compound; symmetry; system; method; remark; volume [A^3/atom]
Yb4MgPd; F-43m; -; r2SCAN; -; 28.6
Lu4NO3; Pm-3m; -; HSE06; -; 13.0
LiTaCoGa; F-43m; -; r2SCAN; -; 12.7
AuRhO2; P6_3/mmc; -; LDA; -; 12.2
Rb2UIBr5; Cm; -; r2SCAN+U; -; 39.9
ZrVPt4Ga2; P-6m2; 1/1 SL; r2SCAN; -; 16.3
BaGaSi; Pmmm; -; PBEsol; -; 25.8
Mg2ScAs2; P-3m1; -; r2SCAN+D3(BJ)-ATM; -; 20.5
MgMnSe2; P4/mmm; 1/1 SL; rSCAN; not the ground state; 20.3
Sc2InGa; P4/mmm; -; r2SCAN; -; 20.4
Sr5Pt2Au2; Cmce; -; r2SCAN; -; 29.6
PaNiBN; P4/nmm; -; r2SCAN; -; 11.6
Ni4Ga4SiGe; C2/m; -; r2SCAN; -; 13.3
MgGeP2; I-42d; (100) biaxial strain, ε = -2%; SevenNet-0 (machine-learned potential); -; 22.2
ZrAuAl; Pnma; -; r2SCAN; -; 18.5
SrPa2O6; Immm; -; r2SCAN; -; 13.6